- N₉ScTi₆ [R3̄, no. 148]: r2SCAN magnetic moment 0.00 μB per formula unit
- LaY2PuS4 [P2/m]: r2SCAN magnetic moment 0.00 μB per formula unit